DFT results

According to r²SCAN, a random substitutional alloy of Ca0.5Ce0.5Rh2 (Fd-3m) has a volume of 17.7 Å³/atom.

At the r²SCAN level, Cr2NiRh (Pmmn) shows a states at the Fermi level of 0.83 per eV per atom.

According to r²SCAN, La6Al2CO (Fm-3m) has a states at the Fermi level per eV per atom of its element (La 5d) of 0.60, a states at the Fermi level per eV per atom of its element (La 4f) of 0.058, a states at the Fermi level per eV per atom of its element (Al 3p) of 0.28, a states at the Fermi level per eV per atom of its element (C 2p) of 0.045 and a states at the Fermi level per eV per atom of its element (O 2p) of 0.025.

According to r2SCAN+rVV10, C6H10N4O8S2Zn (P-1) has an elastic constant (C11) of 53.0 GPa, an elastic constant (C12) of 10.3 GPa, an elastic constant (C13) of 27.3 GPa, an elastic constant (C22) of 62.5 GPa, an elastic constant (C23) of 20.9 GPa and an elastic constant (C33) of 75.6 GPa.

At the r²SCAN level, AgBaMgSr (Amm2) shows a states at the Fermi level per eV per atom of its element (Ba 5d) of 1.01, a states at the Fermi level per eV per atom of its element (Sr 4d) of 0.71 and a states at the Fermi level per eV per atom of its element (Ag 4d) of 0.022.

At the r²SCAN level, CoVZr (Amm2) shows a formation energy of -0.14 eV/atom.

At the PET-OMat-S (machine-learned potential) level, FeMnNiPt6 (Fmm2) shows a volume of 14.1 Å³/atom.

According to r2SCAN+rVV10 shifted to the HSE06 gap, C10H2Cl4F3NO2 (P-1) has a refractive index at long wavelengths of 1.81, an electronic permittivity of 3.28, a refractive index at 589 nm of 1.88, a birefringence at long wavelengths of 0.483, a birefringence at 589 nm of 0.558 and a Abbe number of 14.

According to r2SCAN+rVV10, Cd2SeTe (P4/nmm) has a density of states within about 0.2 eV of the Fermi level of 0.218 states/eV per atom.

According to r²SCAN, Ho3NSe3 (C2/c) has an elastic constant (C11) of 145 GPa, an elastic constant (C12) of 47.2 GPa, an elastic constant (C13) of 30.1 GPa, an elastic constant (C22) of 112 GPa, an elastic constant (C23) of 32.7 GPa and an elastic constant (C33) of 149 GPa.

According to r²SCAN, HfN4Sc2Y (P2/m) has a reflectance (450 nm) of 21 %, a reflectance (550 nm) of 10 %, a reflectance (633 nm) of 1 % and a reflectance (650 nm) of 2 %.

At the r²SCAN level, TaRh2 (Pnma) shows an absorption of a small sphere in water (400 to 700 nm) of 8.4 μm²/μm³ and an absorption of a small sphere in water (700 to 1350 nm) of 4.1 μm²/μm³.

At the r²SCAN level, La2IrZn2 (C2/m) shows an absorption of a small sphere in water (400 to 700 nm) of 17 μm²/μm³ and an absorption of a small sphere in water (700 to 1350 nm) of 5.9 μm²/μm³.

According to r2SCAN+rVV10, a body-centered cubic tantalum(110)/cubic potassium oxide (111) stack (remark: this method failed a lab check: work of separation) has a work of separation of 0.542 J/m².

According to r2SCAN+U, bismuth cobaltite (BiCoO3) (Pnma) has a bulk modulus of 164 GPa.

At the HSE06 level, RbPrSe2 (R-3m) shows an electronic permittivity of 4.86, a refractive index of 2.21, a birefringence of 0.269, a reflectance below the gap of 0.141 and an electronic polarisability of 17.6 Å³ per formula unit.